Calculated properties

| Crystal | Space group | System | Method | Remark | Result |
|---|---|---|---|---|---|
| InGa2Sn3 | Pn-3m | - | r2SCAN | - | In 5s contribution to N(E_F) in states per eV per In atom 0.12; In 5p contribution to N(E_F) in states per eV per In atom 0.28; Ga 4s contribution to N(E_F) in states per eV per Ga atom 0.15; Ga 4p contribution to N(E_F) in states per eV per Ga atom 0.22; Sn 5s contribution to N(E_F) in states per eV per Sn atom 0.10; Sn 5p contribution to N(E_F) in states per eV per Sn atom 0.47 |
| wurtzite CdS | P6_3mc | interstitial H atom, in the growth that favours it most | r²SCAN+rVV10 with HSE06 band edges | - | defect formation enthalpy with the Fermi energy at midgap 1.34 eV |
| Ga5N3As2 | R3m | -2% biaxial strain in the (10-10) plane | CHGNet 0.3.0 (machine-learned potential) | - | lowest optical phonon frequency at Γ (imaginary shown as negative) 27.75 cm⁻¹ |
| tokyoite (Ba2MnV2O8(OH)) | - | - | Boltzmann equation in the hybrid HSE06 | without scattering by spins | ratio of maximum to minimum directional lattice thermal conductivity at room temperature from the Boltzmann transport equation with HSE06 1.38; lattice thermal conductivity along the least conductive direction at room temperature (BTE, HSE06) 1.00 W m-1 K-1; orientationally averaged κ_ph at room temperature from the BTE with HSE06 force constants 1.20 W m-1 K-1; orientation-averaged phonon thermal conductivity at room temperature for a crystallite size of 50 nm, calculated with the HSE06 hybrid functional 1 W m-1 K-1 |
| La5ON4 | Immm | - | r2SCAN | - | interband part of Im ε(ω) at a photon energy of 0.5 eV 5.2; interband part of Im ε(ω) at a photon energy of 0.75 eV 1.3; interband part of Im ε(ω) at a photon energy of 1 eV 0.48; interband part of Im ε(ω) at a photon energy of 1.25 eV 0.26; interband part of Im ε(ω) at a photon energy of 1.5 eV 0.32; interband part of Im ε(ω) at a photon energy of 2 eV 2.0 |
| AlSnSbO6 | P-31c | substitutional Si on the Al site | r²SCAN with HSE06 band edges | further charges may be stable | transition level ε(+1/0) measured from the VBM 3.53 eV; transition level ε(+1/0) measured down from the CBM 0.03 eV |
| Na2AlGaS4 | I-4 | - | r2SCAN | - | calculated E_g 3.80 eV |
| half-Heusler YPdBi | - | - | HSE06 + SOC | - | Seebeck coefficient S of the undoped material at room temperature 50 uV/K; Seebeck coefficient S of the undoped material at 600 K 0 uV/K; Seebeck coefficient S of the undoped material at 900 K -17 uV/K |